{"compound": "CaAuZn", "space_group": "Pnma", "method": "r2SCAN", "conventional cell volume (Z = 4) [Å³]": 253.2}
{"compound": "RuMnO4", "space_group": "Cmmm", "method": "MACE-MPA-0 (machine-learned potential)", "conventional cell volume [Å³]": 131.5, "number of atoms in the cell": 12}